{"formula": "Rh2FeCuO5", "sg": "P6_3/mmc, #194", "xc": "r²SCAN+U", "volume [Å³/atom]": 11.3}
{"formula": "Zr2Nb3CrN6", "sg": "P3m1", "case": "spins ferromagnetic", "xc": "HSE06", "remark": "doubtful: it includes the strain energy of another functional's geometry", "formation energy [eV/atom]": -1.21}
{"formula": "Ti3NiCu2S8", "sg": "R-3m, #166", "xc": "r2SCAN", "states at the Fermi level per eV per atom of its element (Cu 3d)": 0.082, "states at the Fermi level per eV per atom of its element (Ni 3d)": 0.050, "states at the Fermi level per eV per atom of its element (Ti 3d)": 0.096, "states at the Fermi level per eV per atom of its element (S 3p)": 0.062}
{"formula": "K2TeSOF4", "sg": "Cm, #8", "case": "in the Rb2TeSOF4 lattice", "xc": "DD-RSH-CAM+SOC", "computed band gap [eV]": 5.95}
{"formula": "Nb3MnO6", "sg": "C2/m, #12", "xc": "r2SCAN", "energy above hull [meV/atom]": 28, "cohesive energy [eV/atom]": 6.48, "density [g/cm³]": 6.05}
{"formula": "ScTiCuGa", "sg": "P4mm", "xc": "OFR2", "computed band gap [eV]": 0.00}
{"formula": "WTa3Ti2 (-121) surface", "sg": "P-1, #2", "xc": "r2SCAN", "surface energy [J/m2]": 2.51}
{"formula": "Ni2K2Si2O7", "sg": "P-31m, #162", "xc": "r²SCAN+U", "volume [Å³/atom]": 11.2}
{"formula": "LiHfPdIn", "sg": "F-43m", "xc": "HSE06", "computed band gap [eV]": 0.78}
{"formula": "Ir4La2GeSb3", "sg": "P-4m2, #115", "xc": "r2SCAN", "electrons per atom (filled shells, La 5d)": 2.2, "band centre from the Fermi level (filled shells, La 5d) [eV]": -2.69, "electrons per atom (filled shells, La 4f)": 0.2, "band centre from the Fermi level (filled shells, La 4f) [eV]": -1.95, "electrons per atom (filled shells, Ir 5d)": 8.2, "band centre from the Fermi level (filled shells, Ir 5d) [eV]": -3.04}
{"formula": "Ca2ZnSi3", "sg": "Fmmm", "case": "(010) surface, ending in 2 Ca over ZnSi3", "xc": "r2SCAN", "work function [eV]": 3.38}
{"formula": "Y3Cu2Au", "sg": "P-3m1", "xc": "r2SCAN", "volume [Å³/atom]": 21.6}
{"formula": "HoIrIn", "sg": "P-62m", "case": "(10-10) surface, ending in Ho over Ir", "xc": "r2SCAN", "surface energy [J/m2]": 1.41}
{"formula": "Sr2CeThN4", "sg": "P2/m", "xc": "r²SCAN + spin-orbit coupling", "valence spin splitting [meV]": 0.00, "valence spin splitting coefficient α [eV Å]": 0.00, "conduction spin splitting [meV]": 0.00, "conduction spin splitting coefficient α [eV Å]": 0.00}
{"formula": "c-hafnium(IV) nitride", "case": "+3% uniaxial strain parallel to [110]", "xc": "PBEsol", "remark": "without LO-TO splitting", "highest zone-center phonon [cm-1]": 675}
{"formula": "IrRb4O4", "sg": "C2/m, #12", "xc": "r²SCANh", "computed band gap [eV]": 1.95}
{"formula": "Ni3Cs2S4", "sg": "P6_3/mmc, #194", "case": "O dopant on a S site (O_{S}), at (0, 0, 0.15), Wyckoff 4e, for the growth condition that minimizes the defect's E_f", "xc": "r²SCAN+rVV10 with HSE06 band edges", "formation energy with Fermi level in mid gap [eV]": 0.78}
{"formula": "AlIr3Y2", "sg": "R-3m, #166", "xc": "r2SCAN", "states at the Fermi level per eV per atom of its element (Y 4d)": 0.39, "states at the Fermi level per eV per atom of its element (Ir 5d)": 0.41, "states at the Fermi level per eV per atom of its element (Al 3p)": 0.24}
{"formula": "Sb2AsS2", "sg": "C2/m, #12", "case": "Ag dopant on a Sb site (Ag_{Sb}) (3-fold site), 1/12 substitution", "xc": "r²SCAN+D3(BJ)", "substitution energy [eV]": 1.68}
{"formula": "Sn3Zr2S5Se5", "sg": "Cm, #8", "case": "2D sheet, 1 layer thick", "xc": "r²SCAN+D3(BJ)", "formation energy [eV/atom]": -0.87}
{"formula": "TcLiNa3O5", "sg": "P-1, #2", "xc": "r2SCAN", "computed band gap [eV]": 0.46}
{"formula": "ZnPt5P (112) surface", "sg": "P4/mmm, #123", "xc": "r2SCAN", "surface energy [J/m2]": 1.57}
{"formula": "SnIn3Ca2", "sg": "Pmm2, #25", "case": "119Sn nuclear gamma resonance (NGR) spectrum", "xc": "r2SCAN", "isomer shift against CaSnO3 or SnO2 (Sn) [mm/s]": 2.15, "quadrupole splitting (Sn) [mm/s]": -0.43, "field gradient Vzz (Sn) [×10²¹ V/m²]": 5.15, "field gradient's asymmetry (Sn)": 0.13}
{"formula": "YCa3As3", "sg": "P2_13, #198", "xc": "r2SCAN", "gap slope with pressure [meV/GPa]": -27.7, "computed gap slope with log volume [eV]": 1.51, "computed least direct gap slope with log volume [eV]": 2.04, "hydrostatic bulk modulus [GPa]": 54.6}
{"formula": "AcMgCsF6", "sg": "Imma, #74", "xc": "r²SCAN shifted to the HSE06 gap", "onset of direct absorption at 1 per μm [eV]": 8.40, "computed onset above band gap [eV]": 0.12, "onset of direct absorption at 10 per μm [eV]": 9.73, "direct absorption at 589 nm [per μm]": 0.00, "efficiency of an ideal solar cell 0.5 μm thick by direct absorption [%]": 0.0}
{"formula": "C14H4Cl6N4", "sg": "P-1", "xc": "optPBE-vdW", "volume [Å³/atom]": 14.1}
{"formula": "VMoMn4", "sg": "C2", "xc": "r2SCAN", "mean Bader basin volume (V) [Å³]": 11.7, "mean Bader basin volume (Mo) [Å³]": 17.8, "mean Bader basin volume (Mn) [Å³]": 12.9}
{"formula": "CdK2CsF5", "sg": "Immm, #71", "xc": "PBEsol", "electron effective mass [m_e]": 0.53}
{"formula": "bcc vanadium", "case": "+1.5% uniaxial strain parallel to [111]", "xc": "LDA", "resistivity times mean free path, ρλ (along c) [10⁻¹⁶ Ω m²]": 3.311}
{"formula": "Sc2NiSbO6", "sg": "I2_12_12_1, #24", "xc": "r²SCAN+U+rVV10", "volume [Å³/atom]": 12.0}
{"formula": "Nb3Te4", "sg": "P6_3/m, #176", "case": "at 600 kelvin", "xc": "r²SCAN+rVV10", "remark": "metallic, and in good metals electrons carry most of the heat; by r2SCAN, their part is 1.6 W/(m K) at 300 K; the lattice part leaves out scattering by electrons, so may be too high", "lattice thermal conductivity (a) [W/(m K)]": 1.1, "lattice thermal conductivity (b) [W/(m K)]": 1.1, "lattice thermal conductivity (c) [W/(m K)]": 2.4}
{"formula": "Ca3IBr5", "sg": "Cmmm", "xc": "r²SCAN+rVV10", "volume [Å³/atom]": 34.4}